{"compound": "PrAgAl", "space_group": "Imm2", "method": "r2SCAN", "remark": "4f moments left out", "net moment [μB per atom]": 0.00}
{"compound": "Sc₂La₂BaO₇", "space_group": "P4₂/mnm", "system": "La-on-Sc antisite", "method": "r2SCAN with HSE06 band edges", "unpaired electrons (charge +2)": 0.00, "unpaired electrons (charge +1)": 1, "unpaired electrons (charge 0)": 0.00}
{"compound": "SnAl", "space_group": "P6̄m2", "method": "r2SCAN", "volume [Å³ per atom]": 22.1}
{"compound": "NiFe₃Sb₂P₆O₂₄", "space_group": "R3", "method": "HSE06", "computed band gap [eV]": 1.20}
{"compound": "CrCu₃Te₃S", "space_group": "R3m", "method": "r2SCAN", "nearest neighbours (Cr–S) [Å]": 2.22, "nearest neighbours (Cu–S) [Å]": 2.28, "nearest neighbours (Cr–Te) [Å]": 2.56}
{"compound": "SrLiSeBr", "space_group": "R3̄m", "method": "r2SCAN+rVV10 shifted to the HSE06 gap", "refractive index at long wavelengths": 1.95, "electronic permittivity": 3.80, "refractive index at 589 nm": 2.01, "birefringence at long wavelengths": 0.016, "birefringence at 589 nm": 0.020, "Abbe number": 21}
{"compound": "HgAs₂O₆", "space_group": "P3̄1m", "system": "(101̄0) facet", "method": "r2SCAN", "surface energy [J/m²]": 0.77}
{"compound": "TiGa₃ contact to 3C-SiC(001)", "method": "r2SCAN with HSE06 band edges", "remark": "this method failed its lab check", "electron barrier [eV]": 0.30, "hole barrier [eV]": 1.92}